Computed values

[PBEsol] TiCrNiAl (space group F-43m), +2.4% uniaxial strain along [001], other dimensions held: density of states within about 0.2 eV of the Fermi level = 1.509 states/eV per atom, mean Fermi velocity = 1.226 10⁵ m/s, spin polarisation near the Fermi level = -74.74 %, largest spin moment on one atom = 1.103 μB, energy relative to the unstrained cell = 4.277 meV/atom, uniaxial stress, positive in tension = 4.169 GPa
[r2SCAN] T′-CuNd2O4 (remark: 4f moments left out): net magnetic moment = 0.0 μB/atom
[r2SCAN] hexagonal SnTiHf (space group P6_3/mmc), 119Sn Mössbauer spectroscopy: isomer shift against CaSnO3 or SnO2 (Sn) = 1.53 mm/s, quadrupole splitting (Sn) = -0.51 mm/s, field gradient Vzz (Sn) = 6.14 ×10²¹ V/m², field gradient's asymmetry (Sn) = 0.00
[HSE06] Ba2BiAlS5 (space group Cmc21), (010) surface, ending in S over S, from the bulk band edges: surface electron affinity = 3.9 eV
[r2SCAN] orthorhombic ZnNa2Se2 (space group Ibam): volume = 24 Å³/atom
[r²SCAN+rVV10] monoclinic Ta2SiTe4 (space group P2_1/c): density = 8.22 g/cm³, energy above competing phases = -19 meV/atom, cohesive energy = 4.95 eV/atom
[r²SCAN+rVV10] orthorhombic YbGdSe3 (space group Cmcm): formation energy = -2.0 eV/atom
[PBEsol] TiRhAl5 (space group P4/mmm), neutral Ti vacancy, 28-atom cell: density of states within about 0.4 eV of the Fermi level = 0.372 states/eV per atom
[r2SCAN] trigonal AlAgCaF6 (space group P-31c): r2SCAN gap without the coupling = 3.63 eV
[r2SCAN] MoRu2B4 (space group Immm): nearest neighbours (B–B) = 1.81 Å, nearest neighbours (Ru–B) = 2.19 Å, nearest neighbours (Mo–B) = 2.41 Å
[r2SCAN] ScNiSn3 (space group Cmmm): electrons per atom (filled shells, Sn 5p) = 2.9, band centre from the Fermi level (filled shells, Sn 5p) = -3.53 eV
[r2SCAN] tetragonal NpSr2O2N2 (space group I4/mmm): electrons per atom (filled shells, Np 6d) = 1.9, band centre from the valence band top (filled shells, Np 6d) = -3.85 eV, electrons per atom (filled shells, Np 5f) = 3.8, band centre from the valence band top (filled shells, Np 5f) = -1.78 eV, electrons per atom (filled shells, O 2p) = 5.0, band centre from the valence band top (filled shells, O 2p) = -3.04 eV
[PET-OMat-S (machine-learned potential)] tetragonal Nb4Ta3 (space group I4/mmm), -1.5% biaxial strain in the (110) plane: lowest optical phonon at the zone centre (negative if imaginary) = 27.32 cm⁻¹
[r2SCAN] monoclinic AuBa2Ge (space group P2_1/m): absorption of a small sphere in water (400 to 700 nm) = 22 μm²/μm³, absorption of a small sphere in water (700 to 1350 nm) = 6.8 μm²/μm³
[r²SCAN+rVV10] orthorhombic ScTe3 (space group Cmcm): elastic constant (C44) = 12.1 GPa, elastic constant (C55) = 49.9 GPa, elastic constant (C66) = 14.0 GPa
[PET-MAD-S 1.6 (machine-learned potential)] NiAs-type ScTe (space group P6_3/mmc): volume = 26 Å³/atom